Q: What does r²SCAN+rVV10 give for CsDyZnSe3 (Cmcm)?
A: The elastic constant (C11) is 72.3 GPa, the elastic constant (C12) is 16.5 GPa, the elastic constant (C13) is 11.9 GPa, the elastic constant (C22) is 38.8 GPa, the elastic constant (C23) is 12.2 GPa and the elastic constant (C33) is 89.2 GPa.

Task: estimate the r2SCAN meta-GGA result for LaNbSn (P4/nmm).
Answer: resistivity times mean free path along worst axis 81.3 ×10⁻¹⁶ Ω m² and spin polarisation of current 25 %

Task: estimate the r²SCAN+U result for the barium chromium tin oxide Ba3CrSn2O9 (C2/m).
Answer: bulk modulus 162 GPa

Q: What does r²SCAN with HSE06's shift give for glassy B2O3-P2O5-SiO2 (molar ratio 33.6:22.7:43.8) (remark: a learned potential made the glass)?
A: The calculated Tauc gap is 7.664 eV and the refractive index at 633 nm is 1.490.

Q: What does r2SCAN meta-GGA give for the Ag-In-Ga compound Ag7In2Ga2 (C2/m)?
A: The electrons per atom (filled shells, Ga 4s) is 1.4, the band centre from the Fermi level (filled shells, Ga 4s) is -5.95 eV, the electrons per atom (filled shells, Ga 4p) is 2.2 and the band centre from the Fermi level (filled shells, Ga 4p) is -3.48 eV.

Q: What does r2SCAN meta-GGA give for the cesium rubidium neptunium oxide Cs4RbNp3O12 (Immm)?
A: The electron density of states mass is 18 m_e, the effective density of conduction states at 300 K is 2e+21 per cm³, the distance to the next conduction band of its spin is 0.56 eV, the distance to the conduction bottom of the other spin is 0.01 eV, the hole density of states mass is 14 m_e and the effective density of valence states at 300 K is 1.3e+21 per cm³.

Task: estimate the r²SCAN+rVV10 result for ZnIn2Se2S2 (C2).
Answer: vibrational free energy (50 K) 31 meV/atom, vibrational free energy (100 K) 26 meV/atom, vibrational free energy (200 K) 5 meV/atom, vibrational free energy (298 K) -27 meV/atom, vibrational free energy (600 K) -167 meV/atom and vibrational free energy (1000 K) -411 meV/atom

Task: estimate the DD-RSH-CAM result for a Li dopant on a Mg site (Li_Mg) in magnesium mercury cadmium sulfide MgHgCd2S4 (I-42m).
Answer: transition level above valence band (+1/-1) 1.13 eV and transition level below conduction band (+1/-1) 1.66 eV

Task: estimate the r2SCAN meta-GGA result for the Y-Rh-Zn compound Y2Rh3Zn (R-3m).
Answer: states at the Fermi level per eV per atom of its element (Y 4d) 0.47, states at the Fermi level per eV per atom of its element (Rh 4d) 0.62 and states at the Fermi level per eV per atom of its element (Zn 3d) 0.024

Task: estimate the r²SCAN+U result for the titanium vanadium oxide TiV2O6 (Cm).
Answer: highest phonon frequency 912 cm-1, highest longitudinal phonon frequency at gamma 902 cm-1, mean phonon frequency 405 cm-1, Debye temperature of the mean phonon frequency 777 K, widest phonon gap 8 cm-1 and zero point energy 75.3 meV/atom

Q: What does r²SCAN+rVV10 give for C4H6CuN6Na2O4 (P2/c)?
A: The energy above hull is 264 meV/atom, the cohesive energy is 4.47 eV/atom and the density is 2.12 g/cm³.

Q: What does PBEsol+DMFT at 600 K with a fixed double counting give for the Fe-Ga compound Fe5Ga (Cmmm)?
A: The magnetic ions' share of the states at the poorer edge of the gap by DMFT, taken as 0 if there is no gap or a wide band sets it is 0.00 % and the mean lasting moment of the Fe atoms by DMFT is 1.74 μB.

Task: estimate the r²SCAN with HSE06 band edges result for a Pb dopant on a Bi site (Pb_Bi) in BiGaTeO6 (P312).
Answer: emission width at 300 K (electron capture at charge 0) 0.54 eV

Task: estimate the r2SCAN meta-GGA result for KHg(HF2)F4 (P-1).
Answer: energy above hull 0.0 meV/atom, cohesive energy 2.68 eV/atom, density 4.56 g/cm³ and formation energy with spin-orbit coupling -1.707 eV/atom

Q: What does r2SCAN meta-GGA give for the La-Zn-Al compound La4ZnAl (C2/m)?
A: The states at the Fermi level is 0.75 per eV per atom.

Task: estimate the r2SCAN meta-GGA result for Yb(CH3ON)2(HCO2)3 (C2).
Answer: magnetisation 0.048 T

Q: What does r2SCAN meta-GGA give for ScInC3N6 (Cm)?
A: The mean distance from the In site to its 7 nearest neighbours is 2.351 Å.

Task: estimate the r2SCAN meta-GGA result for La2Mg4CoPt (Amm2).
Answer: elastic constant (C44) 27.6 GPa, elastic constant (C55) 30.4 GPa and elastic constant (C66) 51.1 GPa

Task: estimate the r2SCAN meta-GGA result for the potassium manganese vanadium sulfide KMnVS3 (Cmcm).
Answer: formation energy -1.25 eV per atom

Task: estimate the r2SCAN meta-GGA result for RhInGa2 (Cmcm).
Answer: electrons per atom (filled shells, Rh 4d) 8.4, band centre from the Fermi level (filled shells, Rh 4d) -2.92 eV, electrons per atom (filled shells, In 5s) 1.1, band centre from the Fermi level (filled shells, In 5s) -5.43 eV, electrons per atom (filled shells, In 5p) 1.7 and band centre from the Fermi level (filled shells, In 5p) -4.29 eV

Task: estimate the r2SCAN meta-GGA result for Ca2Cu4GeAs3 (P-4m2).
Answer: volume 17.4 Å³ per atom

Task: estimate the HSE06 hybrid DFT result for the (110) surface plane of indium gallium arsenide InGaAs2 (Amm2) (thickness t = 8.7 Å).
Answer: work function 4.32 eV

Q: What does DFT-LDA give for a neutral As-on-P antisite in In4PAs3 (Pmn21) (32-atom cell, from the pure elements) (remark: doubtful: it includes the strain energy of another functional's geometry)?
A: The formation energy is -0.05 eV.

Task: estimate the vdW-DF-cx result for the barium hafnium titanium oxide Ba3HfTi2O9 (P-3m1).
Answer: volume 13.3 Å³ per atom

Task: estimate the r2SCAN meta-GGA result for the barium strontium titanium oxide BaSr4Ti5O15 (P4/mmm).
Answer: mean Bader basin volume (Ba) 20.0 Å³, mean Bader basin volume (Sr) 15.5 Å³, mean Bader basin volume (Ti) 6.7 Å³ and mean Bader basin volume (O) 12.4 Å³

Q: What does r2SCAN meta-GGA give for α-TeO2?
A: The mean static permittivity is 20.5, the mean polar phonon is 58 meV and the mean phonon is 40 meV.
In experiments on it, the static permittivity is 23.44 (paratellurite, single crystal, 300 K).

Q: What does OFR2 give for CaMnSbH (P4/nmm) (remark: not the ground state)?
A: The density of states within about 0.4 eV of the Fermi level is 0.463 states/eV per atom, the spin polarisation near the Fermi level is -18.46 % and the largest spin moment on one atom is 2.394 μB.

Q: What does vdW-DF3-opt1 give for the (100) surface plane of magnesium cadmium telluride MgCdTe2 (Pmn2_1) (thickness t = 11.4 Å)?
A: The surface electron affinity is 3.86 eV.

Q: What does r²SCAN+rVV10 give for PtSe2O5 (C2/c) (600 K)?
A: The median speed (heat carriers along the worst direction) is 1.3 km/s and the median lifetime (heat carriers along the worst direction) is 11 ps.

Q: What does r2SCAN meta-GGA give for the La-In compound La4In5 (P6_3/mcm)?
A: The interband ε2 (3 eV) is 8.0 and the interband ε2 (5 eV) is 7.0.

Task: estimate the r2SCAN meta-GGA result for Sc2(SeO3)3·3H2O (R3c).
Answer: strongest infrared line 3384 cm-1, strongest infrared line's intensity 2566 km/mol, total infrared intensity 19162 km/mol and highest polar longitudinal frequency 3654 cm-1

Q: What does r2SCAN meta-GGA give for Bi in contact with Si (100)?
A: The interface energy is 0.65 J/m².